| crystal | symmetry | theory | remark | ratio of largest to smallest principal lattice thermal conductivity at 300 K from the phonon Boltzmann equation at the HSE06 level | HSE06-BTE phonon thermal conductivity at 300 K, minimised over all directions [W m-1 K-1] | average lattice thermal conductivity at 300 K from the Boltzmann transport equation (HSE06) [W m-1 K-1] |
|---|---|---|---|---|---|---|
| V$_{2}$HfO$_{6}$ | #12 | Boltzmann equation in the hybrid HSE06 | without scattering by spins | 1.72 | 5.90 | 8.01 |